Simulation summary

Formula; Symmetry; Theory; Remark; Magnetic moment [μB per formula unit]
CoNi4Au3; Cmmm; TASK; another spin order may be lower; 4.64
MnFeCo; I4mm; vdW-DF-cx; -; 0.00